Simulation summary

wurtzite ZnS
functional: HISS
unit-cell volume (4 atoms): 78.40 Å³

KMg2V4Si8O24 in P2/m
functional: r²SCAN
unit cell volume (Z = 1): 475.4 Å³

CaV2O5 in Pmmn
functional: r2SCAN+U
unit-cell volume (16 atoms): 199.8 Å³
volume per atom: 12.49 Å³

CsRb2NaF4 in Imm2
functional: r2SCAN+D3(BJ)
volume of the conventional unit cell: 338.7 Å³
number of atoms in the cell: 16

C6H2Cl2O4 in P21/c
functional: HSE06+D3(BJ)
volume of the unit cell: 351.2 Å³
number of atoms in the cell: 28
volume per atom: 12.54 Å³

RhNbO4 in I4_1md
functional: r2SCAN+rVV10
unit cell volume (Z = 4): 267.1 Å³

CaPdAu11 in C2/m
functional: r²SCAN
unit cell volume: 492.4 Å³
number of atoms in the cell: 26
volume per atom: 18.94 Å³

PbAu2O4 in I41/a
functional: r²SCAN
unit-cell volume: 402.4 Å³
number of atoms in the cell: 28
volume per atom: 14.37 Å³

Mg2Zn3SSe4 in R3m
functional: r2SCAN+D3(BJ)
unit cell volume (hexagonal axes): 691.0 Å³
number of formula units Z: 3

VIrRh4 in Cmmm
functional: r²SCAN
conventional cell volume (12 atoms): 163.5 Å³
volume per atom: 13.63 Å³

BeHgPbSe4 in Ama2
functional: MACE-MPA-0 (machine-learned potential)
unit-cell volume: 781.5 Å³
number of formula units Z: 4

WGe in P2_13
functional: GGA-PBEsol
unit cell volume: 121.6 Å³
number of atoms in the cell: 8

LaCu3AlReTc2O12 in P-1
functional: r2SCAN+U
unit cell volume (20 atoms): 209.8 Å³

NaCl-type LaS
functional: r2SCAN-L
cell volume V: 202.1 Å³
number of atoms in the cell: 8

VRuPt2 in Pmmn
functional: r²SCAN
unit-cell volume: 114.1 Å³
number of atoms in the cell: 8

PbSnPBi in R3m
functional: GGA-PBE
unit cell volume (hexagonal axes): 419.6 Å³
number of formula units Z: 3